SrLu2HfO6 [R-3]
functional: GGA-PBEsol
volume: 14.7 A^3/atom

β-Ga1.75Al0.25O3/β-In0.25Al0.75GaO3 heterojunction on a (001) β-Ga1.75Al0.25O3 substrate
functional: a dielectric-dependent hybrid + SOC
remark: this method failed a lab check: barrier for holes
valence band offset ΔEv (positive if lower in β-In0.25Al0.75GaO3): 0.0486 eV